Within r2SCAN+rVV10, monoclinic Ba2GaSbAs (P2_1/m) is found to have a volume-normalized absorption cross section of a small nanosphere in water (400–700 nm) of 11 μm²/μm³ and a volume-normalized absorption cross section of a small nanosphere in water (700–1350 nm) of 7.1 μm²/μm³.
Within r2SCAN meta-GGA, hexagonal Ta4AlSiC2 (P-6m2) is found to have a volume-normalized absorption cross section of a small nanosphere in water (400–700 nm) of 14 μm²/μm³ and a volume-normalized absorption cross section of a small nanosphere in water (700–1350 nm) of 5.1 μm²/μm³.